Calculated properties

Q: What does r2SCAN give for the (10-11) surface of CaNi2Si in P63/mmc (ending in half a plane of Si over Ni)?
A: The shift of the outer Si atoms toward the vacuum, relative to the slab midplane is -0.14 Å.

Q: What does r2SCAN+rVV10 give for a neutral Se vacancy in monoclinic GaCuTeSe in Cc (Se-rich growth conditions)?
A: The E$_{f}$ (unrelaxed) is 3.99 eV and the change in total magnetic moment is 0.0 μB.

Q: What does r2SCAN+SOC give for trigonal In$_{3}$Be$_{2}$NaF$_{8}$ in P$\bar{3}$m1?
A: The magnitude of the valence-band spin splitting is 0.00 meV, the valence-band spin-splitting strength α$_{v}$ is 0.00 eV Å, the spin-splitting energy ΔE (CB) is 0.00 meV and the SOC-induced spin-splitting parameter α (conduction band) is 0.00 eV Å.

Q: What does HSE06 give for rhombohedral LaAc$_{3}$O$_{9}$ in R3c?
A: The calculated energy band gap is 4.11 eV.

Q: What does r2SCAN give for a neutral W vacancy in monoclinic WCaSr$_{2}$O$_{6}$ (W-rich growth conditions)?
A: The formation energy E$_{f}$ is 16.08 eV.

Task: estimate the HSE06+SOC result for monoclinic Ga$_{2}$Se$_{5}$ in C2/m.
Answer: undoped electrical conductivity over relaxation time along the best-conducting direction at 900 K 0.00028 ×10¹⁸ per Ω m s, intrinsic conductivity per relaxation time σ/τ at 900 K along the second most conductive axis 9.1e-05 ×10¹⁸ per Ω m s and σ$_{3}$/τ (undoped, 900 K) 3.3e-05 ×10¹⁸ per Ω m s

Task: estimate the r2SCAN result for Cu4Au3Zn4 in Immm.
Answer: ε$_{2}$^inter(0.5 eV) 88, ε$_{2}$^inter(0.75 eV) 47, ε$_{2}$^inter(1 eV) 23, ε$_{2}$^inter(1.25 eV) 14, ε$_{2}$^inter(1.5 eV) 13 and ε$_{2}$^inter(2 eV) 12

Q: What does r2SCAN+rVV10 and r2SCAN give for HSO3F in P212121?
A: The maximum e$_{33}$ over all directions is 0.00 C/m², the maximum longitudinal piezoelectric strain coefficient is 0.2 pC/N, the largest shear component of the piezoelectric strain tensor is 1.6 pC/N, the hydrostatic d coefficient magnitude is 0.0 pC/N, the highest longitudinal piezoelectric coefficient g is 6.0 mV m/N and the max. thickness-mode k² is 0.0 %.

Task: estimate the r2SCAN result for orthorhombic AlPt$_{2}$Ca in Pmmn.
Answer: ε′(633 nm) -5.7 and optical dielectric constant (imaginary part, 633 nm) 14

Q: What does r2SCAN give for orthorhombic UBiCsO$_{6}$ in Imma?
A: The mean Cs Bader volume is 41.0 Å3, the mean Bi Bader volume is 12.7 Å3, the mean U Bader volume is 14.2 Å3 and the mean O Bader volume is 16.7 Å3.

Task: estimate the r2SCAN with HSE06 band edges result for F incorporated on the Se sublattice in orthorhombic AgTmSe$_{2}$ in P2$_{1}$2$_{1}$2$_{1}$ (crystallographic site 4a located at 0.23, 0.58, 0.73) (remark: 4f levels left out).
Answer: (1+/1−) defect level above the top of the valence band 1.56 eV and (1+/1−) defect level below the bottom of the conduction band 0.49 eV

Task: estimate the r2SCAN result for tetragonal Mn$_{4}$Ta$_{2}$GeSi in P4/mmm (in the V$_{2}$Mn$_{4}$GeSi lattice).
Answer: C$_{33}$ 659.1 GPa, C$_{44}$ 145.4 GPa, Poisson's ratio ν$_{H}$ in the Hill approximation 0.317, longitudinal wave velocity of the polycrystalline aggregate 6.936 km/s, polycrystalline shear wave velocity 3.590 km/s and Debye temperature from elastic constants 531.1 K